Computed values

| Formula | Symmetry | Case | Functional | Result | experiment |
|---|---|---|---|---|---|
| PbCO3 | P2_13, no. 198 | - | HSE | theoretical band-gap energy 5.5 eV | PbCO3 (Pnma): band gap = 4.4 eV |
| GaN | - | -2.25% biaxial strain in the (0001) plane, other dimensions held | PET-MAD-S 1.6 (machine-learned potential) | strain energy per atom 17.91 meV per atom; ⟨σ_∥⟩ (tension positive) -11.77 GPa | - |